Calculated properties

According to r2SCAN, Co<sub>3</sub>Pt<sub>4</sub>Ga (P4/mmm, No. 123) has a total spin moment per formula unit of 0.00 μB.
According to r2SCAN, ScUO<sub>4</sub> (P2<sub>1</sub>/c, No. 14) has a total spin moment per formula unit of 0.00 μB.
According to r2SCAN, HfMn<sub>2</sub> (P6<sub>3</sub>/mmc, No. 194) (remark: doubtful; other calculations of this phase find no net moment) has a total spin moment per formula unit of 2.05 μB.
According to AM05, CrMnAs<sub>2</sub> (P-3m1, No. 164) has a total spin moment per formula unit of 5.22 μB.
At the r2SCAN+D4 level, LaHBr (R-3m, No. 166) shows a total spin moment per formula unit of 0.00 μB.
At the r2SCAN level, Y<sub>3</sub>Ge<sub>5</sub> (P-62c, No. 190) shows a total spin moment per formula unit of 0.00 μB.
At the r2SCAN level, GaAlSnO<sub>5</sub> (Cm, No. 8) shows a total spin moment per formula unit of 0.00 μB.
At the r2SCAN level, Dy<sub>2</sub>InGe<sub>2</sub> (P4/mbm, No. 127) (remark: 4f moments left out) shows a total spin moment per formula unit of 0.00 μB.
According to r2SCAN+rVV10, YbHgSn2P2 (P-3m1) has a total spin moment per formula unit of 0.00 μB.
At the r2SCAN level, Na<sub>3</sub>AlF<sub>6</sub> (P2<sub>1</sub>/c, No. 14) shows a total spin moment per formula unit of 0.00 μB.
According to r2SCAN+SOC, Cr<sub>3</sub>IrN (Pm-3m, No. 221) has a total spin moment per formula unit of 2.73 μB.
According to r2SCAN+rVV10, LiZnSb (F-43m, No. 216) has a total spin moment per formula unit of 0.00 μB.
According to TM, MnFePt<sub>2</sub>Ni<sub>2</sub> (P2, No. 3) has a total spin moment per formula unit of 0.00 μB.
At the r2SCAN+D4 level, LiBiSeI<sub>2</sub> (P3m1, No. 156) shows a total spin moment per formula unit of 0.00 μB.
According to revTPSS, Co<sub>4</sub>B<sub>3</sub> (C2/c, No. 15) (remark: other calculations of this phase find no net moment) has a total spin moment per formula unit of 1.42 μB.
According to LDA, USn (R-3m, No. 166) (remark: another spin order may be lower) has a total spin moment per formula unit of 1.72 μB.